Ga2Rh3Ba (space group P6/mmm, no. 191) by DFT-r2SCAN => electron-phonon coupling parameter λep 0.36, partial λ of the lowest three phonon branches relative to λ_tot 28 %, superconducting transition temperature 0.10 K, anisotropic superconducting transition temperature 0.34 K, superconducting transition temperature from the McMillan formula 0.12 K, critical temperature Tc estimated with the Allen–Dynes equation 0.12 K
Ni2CaGe2 (space group I4/mmm, no. 139) by DFT-r2SCAN => electron-phonon coupling parameter λep 0.43, partial λ of the lowest three phonon branches relative to λ_tot 50 %, superconducting transition temperature 0.38 K, anisotropic superconducting transition temperature 0.45 K, superconducting transition temperature from the McMillan formula 0.44 K, critical temperature Tc estimated with the Allen–Dynes equation 0.45 K
HoPtAl (space group Pnma) by DFT-r2SCAN => electron-phonon coupling parameter λep 0.37, partial λ of the lowest three phonon branches relative to λ_tot 28 %, Tc (superconducting, no 4f moments) 0.11 K, anisotropic-gap critical temperature with the 4f electrons treated as non-magnetic 0.13 K, superconducting transition temperature from the McMillan equation without 4f moments 0.13 K, Tc (Allen-Dynes, no 4f moments) 0.13 K
In3SbTe2 (space group Immm) by PBEsol with spin–orbit coupling => electron-phonon coupling parameter λep 0.41, partial λ of the lowest three phonon branches relative to λ_tot 17 %, superconducting transition temperature 0.22 K, anisotropic superconducting transition temperature 0.22 K, superconducting transition temperature from the McMillan formula 0.25 K, critical temperature Tc estimated with the Allen–Dynes equation 0.25 K
Sn2AuIr (space group P-3m1, no. 164) by PBEsol with spin–orbit coupling => electron-phonon coupling parameter λep 0.47, partial λ of the lowest three phonon branches relative to λ_tot 52 %, superconducting transition temperature 0.50 K, anisotropic superconducting transition temperature 0.54 K, superconducting transition temperature from the McMillan formula 0.58 K, critical temperature Tc estimated with the Allen–Dynes equation 0.59 K
Hf3N (space group P6_322, no. 182) by PBEsol with spin–orbit coupling => electron-phonon coupling parameter λep 0.19, partial λ of the lowest three phonon branches relative to λ_tot 27 %, superconducting transition temperature 0.00 K, anisotropic superconducting transition temperature 0.00 K, electronic heat capacity coefficient renormalised by electron-phonon coupling 3.2 mJ/(K² mol of formula units), total DOS at the Fermi level (both spins) 0.28 per eV per atom
WTa (space group Cmmm, no. 65) by PBEsol with spin–orbit coupling => electron-phonon coupling parameter λep 0.38, partial λ of the lowest three phonon branches relative to λ_tot 62 %, superconducting transition temperature 0.19 K, anisotropic superconducting transition temperature 0.24 K, superconducting transition temperature from the McMillan formula 0.22 K, critical temperature Tc estimated with the Allen–Dynes equation 0.22 K
AlAgLi2 (space group F-43m, no. 216) by DFT-r2SCAN => electron-phonon coupling parameter λep 0.37, partial λ of the lowest three phonon branches relative to λ_tot 33 %, superconducting transition temperature 0.17 K, anisotropic superconducting transition temperature 0.18 K, superconducting transition temperature from the McMillan formula 0.21 K, critical temperature Tc estimated with the Allen–Dynes equation 0.22 K
Zn2BaSi2 (space group I4/mmm, no. 139) by DFT-r2SCAN => electron-phonon coupling parameter λep 0.31, partial λ of the lowest three phonon branches relative to λ_tot 21 %, superconducting transition temperature 0.00 K, anisotropic superconducting transition temperature 0.00 K, electronic heat capacity coefficient renormalised by electron-phonon coupling 2.5 mJ/(K² mol of formula units), total DOS at the Fermi level (both spins) 0.16 per eV per atom
Al2ErGe2 (space group P-3m1, no. 164) by DFT-r2SCAN => electron-phonon coupling parameter λep 0.32, partial λ of the lowest three phonon branches relative to λ_tot 38 %, Tc (superconducting, no 4f moments) 0.00 K, anisotropic-gap critical temperature with the 4f electrons treated as non-magnetic 0.00 K, electronic heat capacity coefficient renormalised by electron-phonon coupling 4.2 mJ/(K² mol of formula units), total DOS at the Fermi level (both spins) 0.27 per eV per atom
ZnTi2C MAX phase by DFT-r2SCAN => electron-phonon coupling parameter λep 0.43, partial λ of the lowest three phonon branches relative to λ_tot 46 %, superconducting transition temperature 0.42 K, anisotropic superconducting transition temperature 1.3 K, superconducting transition temperature from the McMillan formula 0.58 K, critical temperature Tc estimated with the Allen–Dynes equation 0.59 K
AlTm2Si2 (space group Immm, no. 71) by DFT-r2SCAN => electron-phonon coupling parameter λep 0.46, partial λ of the lowest three phonon branches relative to λ_tot 22 %, Tc (superconducting, no 4f moments) 0.91 K, anisotropic-gap critical temperature with the 4f electrons treated as non-magnetic 1.3 K, superconducting transition temperature from the McMillan equation without 4f moments 1.1 K, Tc (Allen-Dynes, no 4f moments) 1.1 K